Computed values

Task: estimate the PBE result for Pd (Fm-3m).
Answer: average DOS within approximately ±0.2 eV of the Fermi level 2.248 states/eV per atom and mean Fermi speed 2.766 10⁵ m/s

Task: estimate the PBEsol result for VAlN2 (P-4m2).
Answer: average DOS within approximately ±0.2 eV of the Fermi level 0.662 states/eV per atom, mean Fermi speed 1.872 10⁵ m/s, spin polarisation near the Fermi level 46.31 %, shear modulus (VRH average) 61.17 GPa, Young's modulus (Voigt–Reuss–Hill average) 164.6 GPa and second-order elastic constant C11 250.0 GPa